r²SCAN+U+rVV10 run on TlSnVCl₆ (P312, no. 149) finished: electron DOS effective mass = 3.7 m₀, NC (300 K) = 1.8e+20 per cm³, separation between the lowest conduction band and the next one of the same spin = 1.42 eV, spin splitting between the conduction band edges = 1.49 eV, effective hole mass = 2.1 m₀, mh* (DOS) = 2.1 m₀
DFT-r2SCAN run on α-Cu₇PSe₆ finished: electron effective mass = 0.56 m₀
DFT-r2SCAN run on Y3AuS6 (P-1), at 300 K finished: a-axis lattice thermal conductivity = 3.6 W/(m K), lattice thermal conductivity along [010] = 4.6 W/(m K), lattice part of the thermal conductivity along c = 3.1 W/(m K)
DFT-r2SCAN run on BeCdZn₂O₄ (R3m, no. 160) finished: crystallographic density Dx = 5.727 g/cm³, average nearest-neighbor distance = 1.861 Å, lattice constant a = 3.135 Å, unit cell dimension c = 32.31 Å, mean O-site bond distance (CN = 4) = 1.965 Å
r²SCAN with HSE06 band edges run on Ba₂SrO₃ (Immm, no. 71), Cl incorporated on the O sublattice, Wyckoff position 4j (0.5, 0, 0.15) (remark: further charges may be stable) finished: charge-state transition level (1+/0) referenced to the VBM = 3.54 eV, charge-state transition level (1+/0) under the CBM = 0.00 eV
DFT-r2SCAN run on RbLuMnTe3 (Cmcm) finished: Néel temperature = 112 K, mean-field transition temperature TMF = 227 K, Weiss temperature = -276 K, total magnon bandwidth W_mag = 27 meV, max. magnon speed = 18 km s⁻¹, velocity of the slowest spin waves = 0.25 km s⁻¹
r²SCAN with HSE06 band edges run on Cu₂CdSnSe₂S₂ (Fmm2, no. 42), Cu vacancy, under the most favorable growth conditions for the defect finished: defect formation energy with EF halfway between the VBM and CBM = 0.49 eV
DFT-r2SCAN run on RhCuZn₄ (Cmcm, no. 63) finished: mean Bader basin volume V_Bader of Rh = 17.3 Å3, mean Bader basin volume V_Bader of Cu = 12.7 Å3, mean Bader basin volume V_Bader of Zn = 12.4 Å3
DFT-HSE06 run on Co₃Te₈ (R3̄, no. 148) finished: largest absolute integrated magnetization in any Co atomic sphere = 1.02 μ_B, largest absolute integrated magnetization in any Te atomic sphere = 0.14 μ_B
DFT-PBEsol run on BaMn2PAs (I4mm), (100) surface, 3.8 Å film finished: average nearest-neighbor distance = 2.443 Å, film thickness t from the outermost nuclear positions = 4.308 Å, shortest interatomic distance d_min = 2.174 Å
r²SCAN+U run on BiCu3Ni4O12 (Im-3) finished: imaginary part of the interband dielectric function at 0.5 eV = 26, imaginary part of the interband dielectric function at 0.75 eV = 16, imaginary part of the interband dielectric function at 1 eV = 14, imaginary part of the interband dielectric function at 1.25 eV = 9.5, imaginary part of the interband dielectric function at 1.5 eV = 8.3, imaginary part of the interband dielectric function at 2 eV = 7.2
DFT-r2SCAN run on Cu₂Cr₃NbS₈ (Pmna, no. 53) finished: theoretical band gap = 0.0 eV